DFT results

With r2SCAN+rVV10, we obtain for HfZn3 [Pm-3m] a Zn EFG V_zz of 4.86 10²¹ V/m², an EFG asymmetry parameter η at Zn of 0.00, a highest nuclear quadrupole resonance frequency for ⁶⁷Zn of 4.30 MHz and a ⁶⁷Zn QCC of 14.34 MHz.